First-principles data

Ac1 Al5 Ir2 [Immm, orthorhombic] | the Boltzmann equation for a metal (r²SCAN, scaled by Ziman's formula, with PBEsol's spin-orbit correction) | r2SCAN Ziman electron-phonon resistivity at 77 K, SOC-corrected where applicable: 5.07 micro-ohm cm
SrCa3Ag6In2 [Pm] | DFT (r2SCAN) | E_form: -0.34 eV atom⁻¹
Au1 Ca2 Na3 O6 [C2/m, monoclinic] | DFT (r2SCAN) | volume: 12.8 Å3/atom
Pd7SnAs2 [I4/mmm] | DFT (r2SCAN) | interband ε2 at 0.5 eV: 42 | interband ε2 at 0.75 eV: 39 | interband ε2 at 1 eV: 61 | interband ε2 at 1.25 eV: 28 | interband ε2 at 1.5 eV: 28 | interband ε2 at 2 eV: 16
Ca1 F6 Mo1 [R3̄, rhombohedral] | r²SCAN+U | ⟨μ_spin(Mo)⟩ including induced moments: 2 Bohr magnetons
F3 O3 Ru2 [R3̄, rhombohedral] | DFT (r2SCAN) | vibrational contribution to the free energy at 50 K: 64 meV/atom | vibrational contribution to the free energy at 100 K: 63 meV/atom | vibrational contribution to the free energy at 200 K: 54 meV/atom | vibrational contribution to the free energy at 298 K: 38 meV/atom | vibrational contribution to the free energy at 600 K: -49 meV/atom | vibrational contribution to the free energy at 1000 K: -220 meV/atom
Ga1 Mg2 N4 Sb1 [Pmn2₁, orthorhombic] | DFT (r2SCAN) | mean energy of the longitudinal polar phonons: 85 meV
Sc4C2SbTe [P-6m2] | DFT (r2SCAN) | g(EF): 0.30 per eV per atom
CaMgAu2Sb2 [Pm] | DFT (r2SCAN) | E_form: -0.69 eV atom⁻¹
Co1 Ir6 V1 [P4/mmm, tetragonal] | DFT (r2SCAN) | largest spin magnetic moment in an atom-centered sphere: 2.14 Bohr magnetons
Ta(110) on LiNbO3(11−20) (lithium niobate structure) | r²SCAN+rVV10 (remark: this method failed its lab check) | work of separation (WoS): 2.76 J/m² | work of adhesion (limited to the metal's work of cohesion): 2.76 J/m² | angle of contact: 92 °
HfFeNiAl [F-43m] | r²SCAN + SOC | Ni orbital moment for magnetization along the c axis: 0.030 Bohr magnetons | orbital moment μL of Fe for spins parallel to the a axis: 0.023 Bohr magnetons | orbital moment μL of Ni for spins parallel to the a axis: 0.010 Bohr magnetons
Cr1 F6 Tl2 [P3̄m1, trigonal] | PBEsol+DMFT | highest long-lived on-site d-electron moment in the paramagnetic (PM) phase: 2.871 Bohr magnetons | maximum instantaneous local moment of a d shell: 3.010 Bohr magnetons
Co2 Mn1 Sn1 [I4/mmm, tetragonal] | BLYP (remark: not the ground state) | D(E) averaged from about 0.4 eV below to about 0.4 eV above EF: 0.767 states/eV per atom | maximum local spin moment: 3.181 Bohr magnetons [measured: Co2 Mn1 Sn1 (L2_1, Fm-3m): ordered moment 3.6 μB (for Mn)]
As2 Hf1 O7 [P2₁/c, monoclinic], Co atom occupying a Hf lattice site | r²SCAN with HSE06 band edges (remark: further charges may be stable) | number of unpaired electrons in the +1 charge state: 2 | number of unpaired electrons in the -1 charge state: 0.00 | number of unpaired electrons in the -2 charge state: 3
Co4Ni5 [I4/m] | DFT (r2SCAN) | maximum ρλ over the transport axes: 10.0 ×10⁻¹⁶ Ω m² | degree of spin polarization of the current: 65 %
Br4 F4 Pb3 Sn1 [Cm, monoclinic], -1.6% uniaxial strain along [010] | rVV10 | maximum distance from Sn to its first-shell neighbors: 2.318 Å | average transverse strain: 0.565 %
Au5 Sr1 [P6/mmm, hexagonal] | DFT (r2SCAN) | calculated energy gap: 0.00 eV
TiV2O4 [P-1] | r²SCAN+U+rVV10 | shear modulus G: 92 GPa | Young modulus: 233 GPa
Br1 Cs1 H1 I1 [Pm, monoclinic] | r²SCAN+rVV10 shifted to the HSE06 gap | direct absorption edge (α = 1 μm⁻¹): 5.04 eV | calculated onset–gap separation (E_onset − E_gap): 0.09 eV | direct absorption edge (α = 10 μm⁻¹): 5.16 eV | absorption coefficient at 589 nm from direct transitions: 0.00 per μm | maximum theoretical PV efficiency for a 0.5-micrometer-thick absorber (direct absorption only): 0.0 %
Cd3BeO4 [Pmn21] | DFT (r2SCAN) | n-type DOS effective mass: 0.20 mₑ | effective DOS Nc (T = 300 K): 2.2e+18 per cm³ | energy separation to the next conduction band: 3.41 eV | hole mass: 1.6 mₑ | hole DOS mass mdh: 1.8 mₑ | effective density of states at the valence band edge at 300 K: 6e+19 per cm³
Er1 O2 Te1 Y1 [P2₁/m, monoclinic] | DFT (r2SCAN) | hole effective mass along the b axis: 0.21 mₑ | hole mass 8° off the c-axis: 1.9 mₑ | hole effective mass at 8° from the normal to the bc plane: 12 mₑ
Fe1 Ge1 Mn1 Ta1 [F4̄3m, cubic] | DFT (r2SCAN) | highest longitudinal piezoelectric constant e: 0.21 C/m² | longitudinal piezoelectric d constant maximised over direction: 0.8 pC/N | largest shear piezoelectric modulus d: 1.3 pC/N | hydrostatic piezoelectric strain coefficient (magnitude): 0.0 pC/N | max. longitudinal piezo voltage constant g: 1.4 mV m/N | maximum thickness-mode electromechanical coupling coefficient k_t²: 0.0 %
Cu1 Ga3 La2 [P6̄m2, hexagonal] | DFT (r2SCAN) | Cu–Ga nearest-neighbor distance: 2.48 Å | Ga–Ga nearest-neighbor distance: 2.48 Å | La–Cu nearest-neighbor distance: 3.23 Å